DFT results

* orthorhombic Y2Se2S (Cmcm): HSE06 with spin–orbit coupling undoped conductivity over relaxation time (600 K) 1.4e-05 ×10¹⁸ per Ω m s, undoped conductivity over relaxation time (900 K) 0.0016 ×10¹⁸ per Ω m s
* orthorhombic cadmium zinc oxide (CdZnO2) (Pna2_1): HSE06 with spin–orbit coupling undoped conductivity over relaxation time (a, 900 K) 0.00042 ×10¹⁸ per Ω m s, undoped conductivity over relaxation time (b, 900 K) 0.00042 ×10¹⁸ per Ω m s, undoped conductivity over relaxation time (c, 900 K) 0.00041 ×10¹⁸ per Ω m s
* defect chalcopyrite HgGa2Te4 (I-4): r²SCAN with spin–orbit coupling (remark: The undoped crystal's own electrons and holes change the coefficient by 10 μV/K or more up to 10¹⁸ per cm³ at 900 K, and the second set's often at heavier doping and lower temperature too. Those values hang on the gap, and on giving electrons and holes the same relaxation time. r2SCAN usually makes a gap too narrow. HSE06 gives these bands a gap of 1.25 eV) undoped conductivity over relaxation time (600 K) 0.00058 ×10¹⁸ per Ω m s, undoped conductivity over relaxation time (900 K) 0.023 ×10¹⁸ per Ω m s
* tetragonal Yb4As2O (I4/mmm): r²SCAN with spin–orbit coupling (remark: The undoped crystal's own electrons and holes change the coefficient by 10 μV/K or more up to 10²¹ per cm³ at 300 K, up to 10²¹ at 600 K and up to 10²¹ at 900 K, and the second set's often at heavier doping and lower temperature too. Those values, of which some even have their sign reversed, hang on the overlap, and on giving electrons and holes the same relaxation time. r2SCAN can close a real gap; The holes are so heavy that they may hop rather than move in bands, which the calculation assumes) undoped conductivity over relaxation time (300 K) 14 ×10¹⁸ per Ω m s, undoped conductivity over relaxation time (600 K) 39 ×10¹⁸ per Ω m s, undoped conductivity over relaxation time (900 K) 68 ×10¹⁸ per Ω m s
* rhombohedral GeSe (R-3m): HSE06 with spin–orbit coupling undoped conductivity over relaxation time (300 K) 0.11 ×10¹⁸ per Ω m s, undoped conductivity over relaxation time (600 K) 1.6 ×10¹⁸ per Ω m s, undoped conductivity over relaxation time (900 K) 4.8 ×10¹⁸ per Ω m s
* K2CuNbSe4 (Fddd): r²SCAN with spin–orbit coupling undoped conductivity over relaxation time (900 K) 0.00013 ×10¹⁸ per Ω m s
* tetragonal In2SbP (I-42d): r²SCAN with spin–orbit coupling (remark: The undoped crystal's own electrons and holes change the coefficient by 10 μV/K or more up to 10¹⁸ per cm³ at 600 K and up to 10¹⁹ at 900 K, and the second set's often at heavier doping and lower temperature too. Those values, of which some even have their sign reversed, hang on the gap, and on giving electrons and holes the same relaxation time. r2SCAN usually makes a gap too narrow. HSE06 gives these bands a gap of 0.69 eV) undoped conductivity over relaxation time (300 K) 0.00034 ×10¹⁸ per Ω m s, undoped conductivity over relaxation time (600 K) 0.051 ×10¹⁸ per Ω m s, undoped conductivity over relaxation time (900 K) 0.33 ×10¹⁸ per Ω m s
* delafossite CuTaN2 (R-3m): HSE06 with spin–orbit coupling undoped conductivity over relaxation time (a, 900 K) 0.0017 ×10¹⁸ per Ω m s, undoped conductivity over relaxation time (c, 900 K) 0.0012 ×10¹⁸ per Ω m s
* tetragonal barium bismuth oxide (Ba4Bi2O) (I4mm): r²SCAN with spin–orbit coupling (remark: The undoped crystal's own electrons and holes change the coefficient by 10 μV/K or more up to 10¹⁸ per cm³ at 600 K and up to 10¹⁹ at 900 K, and the second set's often at heavier doping and lower temperature too. Those values hang on the gap, and on giving electrons and holes the same relaxation time. r2SCAN usually makes a gap too narrow. HSE06 gives these bands a gap of 0.49 eV) undoped conductivity over relaxation time (a, 300 K) 0.0011 ×10¹⁸ per Ω m s, undoped conductivity over relaxation time (a, 600 K) 0.10 ×10¹⁸ per Ω m s, undoped conductivity over relaxation time (a, 900 K) 0.59 ×10¹⁸ per Ω m s, undoped conductivity over relaxation time (c, 300 K) 0.00012 ×10¹⁸ per Ω m s, undoped conductivity over relaxation time (c, 600 K) 0.012 ×10¹⁸ per Ω m s, undoped conductivity over relaxation time (c, 900 K) 0.067 ×10¹⁸ per Ω m s
* Re2SbO6 (C2/c): HSE06 with spin–orbit coupling undoped conductivity over relaxation time (third, 300 K) 7.5 ×10¹⁸ per Ω m s, undoped conductivity over relaxation time (third, 600 K) 7.9 ×10¹⁸ per Ω m s, undoped conductivity over relaxation time (third, 900 K) 8.2 ×10¹⁸ per Ω m s
* monoclinic Sc4Se5S (C2/m): r²SCAN with spin–orbit coupling (remark: The undoped crystal's own electrons and holes change the coefficient by 10 μV/K or more up to 10²⁰ per cm³ at 300 K, up to 10²⁰ at 600 K and up to 10²¹ at 900 K, and the second set's often at heavier doping and lower temperature too. Those values, of which some even have their sign reversed, hang on the overlap, and on giving electrons and holes the same relaxation time. r2SCAN can close a real gap. HSE06 gives these bands a gap of 0.40 eV) undoped conductivity over relaxation time (third, 300 K) 2.2 ×10¹⁸ per Ω m s, undoped conductivity over relaxation time (third, 600 K) 3.3 ×10¹⁸ per Ω m s, undoped conductivity over relaxation time (third, 900 K) 4.1 ×10¹⁸ per Ω m s
* monoclinic barium magnesium phosphide (Ba2Mg2P3) (C2/m): HSE06 with spin–orbit coupling undoped conductivity over relaxation time (best conducting, 600 K) 0.0021 ×10¹⁸ per Ω m s, undoped conductivity over relaxation time (best conducting, 900 K) 0.071 ×10¹⁸ per Ω m s, undoped conductivity over relaxation time (second, 600 K) 0.00047 ×10¹⁸ per Ω m s, undoped conductivity over relaxation time (second, 900 K) 0.014 ×10¹⁸ per Ω m s, undoped conductivity over relaxation time (third, 600 K) 0.00019 ×10¹⁸ per Ω m s, undoped conductivity over relaxation time (third, 900 K) 0.0055 ×10¹⁸ per Ω m s
* tetragonal SmSF (P4/nmm): r²SCAN with spin–orbit coupling undoped conductivity over relaxation time (900 K) 0.00038 ×10¹⁸ per Ω m s
* monoclinic barium selenide (BaSe2) (C2/c): r²SCAN with spin–orbit coupling (remark: The undoped crystal's own electrons and holes change the coefficient by 10 μV/K or more up to 10¹⁹ per cm³ at 900 K, and the second set's often at heavier doping and lower temperature too. Those values, of which some even have their sign reversed, hang on the gap, and on giving electrons and holes the same relaxation time. r2SCAN usually makes a gap too narrow. HSE06 gives these bands a gap of 1.58 eV) undoped conductivity over relaxation time (600 K) 0.0018 ×10¹⁸ per Ω m s, undoped conductivity over relaxation time (900 K) 0.088 ×10¹⁸ per Ω m s
* orthorhombic Cu3VSe2S2 (Cmm2): r²SCAN with spin–orbit coupling (remark: The undoped crystal's own electrons and holes change the coefficient by 10 μV/K or more up to 10¹⁸ per cm³ at 900 K, and the second set's often at heavier doping and lower temperature too. Those values hang on the gap, and on giving electrons and holes the same relaxation time. r2SCAN usually makes a gap too narrow. HSE06 gives these bands a gap of 1.77 eV) undoped conductivity over relaxation time (a, 600 K) 0.00056 ×10¹⁸ per Ω m s, undoped conductivity over relaxation time (a, 900 K) 0.031 ×10¹⁸ per Ω m s, undoped conductivity over relaxation time (b, 600 K) 0.00055 ×10¹⁸ per Ω m s, undoped conductivity over relaxation time (b, 900 K) 0.032 ×10¹⁸ per Ω m s, undoped conductivity over relaxation time (c, 600 K) 0.00050 ×10¹⁸ per Ω m s, undoped conductivity over relaxation time (c, 900 K) 0.028 ×10¹⁸ per Ω m s
* 2H-MoSe2: HSE06 with spin–orbit coupling undoped conductivity over relaxation time (900 K) 0.0016 ×10¹⁸ per Ω m s
* orthorhombic SnSiP3 (Pnma): HSE06 with spin–orbit coupling undoped conductivity over relaxation time (c, 300 K) 160 ×10¹⁸ per Ω m s, undoped conductivity over relaxation time (c, 600 K) 160 ×10¹⁸ per Ω m s, undoped conductivity over relaxation time (c, 900 K) 160 ×10¹⁸ per Ω m s
* tetragonal Al2GeTe4 (I-4): HSE06 with spin–orbit coupling undoped conductivity over relaxation time (600 K) 0.0021 ×10¹⁸ per Ω m s, undoped conductivity over relaxation time (900 K) 0.063 ×10¹⁸ per Ω m s
* monoclinic Ag3AsO4 (C2/c): HSE06 with spin–orbit coupling undoped conductivity over relaxation time (900 K) 0.0034 ×10¹⁸ per Ω m s
* tetragonal Mg2Ir5B2As (P4/mbm): r²SCAN with spin–orbit coupling (remark: The undoped crystal's own electrons and holes change the coefficient by 10 μV/K or more up to 10²¹ per cm³ at 300 K, up to 10²¹ at 600 K and up to 10²¹ at 900 K, and the second set's often at heavier doping and lower temperature too. Those values, of which some even have their sign reversed, hang on the overlap, and on giving electrons and holes the same relaxation time. r2SCAN can close a real gap) undoped conductivity over relaxation time (300 K) 250 ×10¹⁸ per Ω m s, undoped conductivity over relaxation time (600 K) 250 ×10¹⁸ per Ω m s, undoped conductivity over relaxation time (900 K) 240 ×10¹⁸ per Ω m s
* TiAsTe (Immm): r²SCAN with spin–orbit coupling (remark: The undoped crystal's own electrons and holes change the coefficient by 10 μV/K or more up to 10²¹ per cm³ at 300 K, up to 10²¹ at 600 K and up to 10²¹ at 900 K, and the second set's often at heavier doping and lower temperature too. Those values, of which some even have their sign reversed, hang on the overlap, and on giving electrons and holes the same relaxation time. r2SCAN can close a real gap. HSE06 gives these bands no gap) undoped conductivity over relaxation time (300 K) 40 ×10¹⁸ per Ω m s, undoped conductivity over relaxation time (600 K) 44 ×10¹⁸ per Ω m s, undoped conductivity over relaxation time (900 K) 52 ×10¹⁸ per Ω m s
* Zr2CuGe4 (Cmcm): r²SCAN with spin–orbit coupling (remark: The undoped crystal's own electrons and holes change the coefficient by 10 μV/K or more up to 10²¹ per cm³ at 300 K, up to 10²¹ at 600 K and up to 10²¹ at 900 K, and the second set's often at heavier doping and lower temperature too. Those values hang on the overlap, and on giving electrons and holes the same relaxation time) undoped conductivity over relaxation time (300 K) 230 ×10¹⁸ per Ω m s, undoped conductivity over relaxation time (600 K) 220 ×10¹⁸ per Ω m s, undoped conductivity over relaxation time (900 K) 220 ×10¹⁸ per Ω m s
* monoclinic Cu2HgSnTeSe3 (Cm): r²SCAN with spin–orbit coupling (remark: The undoped crystal's own electrons and holes change the coefficient by 10 μV/K or more up to 10²⁰ per cm³ at 300 K, up to 10²⁰ at 600 K and up to 10²⁰ at 900 K, and the second set's often at heavier doping and lower temperature too. Those values, of which some even have their sign reversed, hang on the overlap, and on giving electrons and holes the same relaxation time. r2SCAN can close a real gap) undoped conductivity over relaxation time (300 K) 2.4 ×10¹⁸ per Ω m s, undoped conductivity over relaxation time (600 K) 4.8 ×10¹⁸ per Ω m s, undoped conductivity over relaxation time (900 K) 8.0 ×10¹⁸ per Ω m s
* orthorhombic silver sulfide (Ag2S) (P2_12_12_1): r²SCAN with spin–orbit coupling (remark: The undoped crystal's own electrons and holes change the coefficient by 10 μV/K or more up to 10²⁰ per cm³ at 300 K, up to 10²⁰ at 600 K and up to 10²⁰ at 900 K, and the second set's often at heavier doping and lower temperature too. Those values, of which some even have their sign reversed, hang on the overlap, and on giving electrons and holes the same relaxation time. r2SCAN can close a real gap. HSE06 gives these bands a gap of 0.11 eV) undoped conductivity over relaxation time (c, 300 K) 2.6 ×10¹⁸ per Ω m s, undoped conductivity over relaxation time (c, 600 K) 5.1 ×10¹⁸ per Ω m s, undoped conductivity over relaxation time (c, 900 K) 7.9 ×10¹⁸ per Ω m s
* orthorhombic barium phosphide (Ba5P4) (Cmce): HSE06 with spin–orbit coupling undoped conductivity over relaxation time (a, 900 K) 0.00013 ×10¹⁸ per Ω m s, undoped conductivity over relaxation time (b, 900 K) 0.0012 ×10¹⁸ per Ω m s, undoped conductivity over relaxation time (c, 900 K) 0.0018 ×10¹⁸ per Ω m s
* orthorhombic calcium zinc antimonide (Ca2ZnSb2) (Cmc2_1): r²SCAN with spin–orbit coupling (remark: The undoped crystal's own electrons and holes change the coefficient by 10 μV/K or more up to 10¹⁸ per cm³ at 600 K and up to 10¹⁹ at 900 K, and the second set's often at heavier doping and lower temperature too. Those values, of which some even have their sign reversed, hang on the gap, and on giving electrons and holes the same relaxation time. r2SCAN usually makes a gap too narrow. HSE06 gives these bands a gap of 0.49 eV) undoped conductivity over relaxation time (c, 300 K) 0.0022 ×10¹⁸ per Ω m s, undoped conductivity over relaxation time (c, 600 K) 0.12 ×10¹⁸ per Ω m s, undoped conductivity over relaxation time (c, 900 K) 0.56 ×10¹⁸ per Ω m s
* Pt5GaP (P4/mmm): r²SCAN with spin–orbit coupling (remark: The undoped crystal's own electrons and holes change the coefficient by 10 μV/K or more up to 10²⁰ per cm³ at 300 K, up to 10²¹ at 600 K and up to 10²¹ at 900 K, and the second set's often at heavier doping and lower temperature too. Those values, of which some even have their sign reversed, hang on the overlap, and on giving electrons and holes the same relaxation time. r2SCAN can close a real gap. HSE06 gives these bands no gap) undoped conductivity over relaxation time (a, 300 K) 130 ×10¹⁸ per Ω m s, undoped conductivity over relaxation time (a, 600 K) 140 ×10¹⁸ per Ω m s, undoped conductivity over relaxation time (a, 900 K) 140 ×10¹⁸ per Ω m s, undoped conductivity over relaxation time (c, 300 K) 200 ×10¹⁸ per Ω m s, undoped conductivity over relaxation time (c, 600 K) 200 ×10¹⁸ per Ω m s, undoped conductivity over relaxation time (c, 900 K) 200 ×10¹⁸ per Ω m s
* Ba3Hf2S7 (I4/mmm): r²SCAN with spin–orbit coupling (remark: The undoped crystal's own electrons and holes change the coefficient by 10 μV/K or more up to 10¹⁸ per cm³ at 900 K, and the second set's often at heavier doping and lower temperature too. Those values hang on the gap, and on giving electrons and holes the same relaxation time. r2SCAN usually makes a gap too narrow. HSE06 gives these bands a gap of 1.49 eV) undoped conductivity over relaxation time (600 K) 0.00056 ×10¹⁸ per Ω m s, undoped conductivity over relaxation time (900 K) 0.028 ×10¹⁸ per Ω m s
* orthorhombic Ca2ZnBi2 intermetallic (Cmc2_1): HSE06 with spin–orbit coupling undoped conductivity over relaxation time (a, 300 K) 6.7 ×10¹⁸ per Ω m s, undoped conductivity over relaxation time (a, 600 K) 9.5 ×10¹⁸ per Ω m s, undoped conductivity over relaxation time (a, 900 K) 13 ×10¹⁸ per Ω m s, undoped conductivity over relaxation time (b, 300 K) 2.9 ×10¹⁸ per Ω m s, undoped conductivity over relaxation time (b, 600 K) 3.9 ×10¹⁸ per Ω m s, undoped conductivity over relaxation time (b, 900 K) 5.1 ×10¹⁸ per Ω m s
* orthorhombic calcium gold nitride (Ca2AuN) (Cmcm): r²SCAN with spin–orbit coupling (remark: The undoped crystal's own electrons and holes change the coefficient by 10 μV/K or more up to 10²⁰ per cm³ at 300 K, up to 10²⁰ at 600 K and up to 10²¹ at 900 K, and the second set's often at heavier doping and lower temperature too. Those values, of which some even have their sign reversed, hang on the overlap, and on giving electrons and holes the same relaxation time. r2SCAN can close a real gap. HSE06 gives these bands no gap) undoped conductivity over relaxation time (300 K) 27 ×10¹⁸ per Ω m s, undoped conductivity over relaxation time (600 K) 39 ×10¹⁸ per Ω m s, undoped conductivity over relaxation time (900 K) 51 ×10¹⁸ per Ω m s
* hexagonal lanthanum gold antimonide (LaAuSb) (P6_3/mmc): r²SCAN with spin–orbit coupling (remark: The undoped crystal's own electrons and holes change the coefficient by 10 μV/K or more up to 10²⁰ per cm³ at 300 K, up to 10²⁰ at 600 K and up to 10²⁰ at 900 K, and the second set's often at heavier doping and lower temperature too. Those values, of which some even have their sign reversed, hang on the overlap, and on giving electrons and holes the same relaxation time. r2SCAN can close a real gap) undoped conductivity over relaxation time (a, 300 K) 12 ×10¹⁸ per Ω m s, undoped conductivity over relaxation time (a, 600 K) 15 ×10¹⁸ per Ω m s, undoped conductivity over relaxation time (a, 900 K) 18 ×10¹⁸ per Ω m s, undoped conductivity over relaxation time (c, 300 K) 5.2 ×10¹⁸ per Ω m s, undoped conductivity over relaxation time (c, 600 K) 7.8 ×10¹⁸ per Ω m s, undoped conductivity over relaxation time (c, 900 K) 10 ×10¹⁸ per Ω m s
* orthorhombic calcium vanadium nitride (Ca3VN3) (Cmcm): r²SCAN with spin–orbit coupling (remark: The undoped crystal's own electrons and holes change the coefficient by 10 μV/K or more up to 10¹⁹ per cm³ at 900 K, and the second set's often at heavier doping and lower temperature too. Those values hang on the gap, and on giving electrons and holes the same relaxation time. r2SCAN usually makes a gap too narrow. HSE06 gives these bands a gap of 1.89 eV) undoped conductivity over relaxation time (600 K) 0.00078 ×10¹⁸ per Ω m s, undoped conductivity over relaxation time (900 K) 0.036 ×10¹⁸ per Ω m s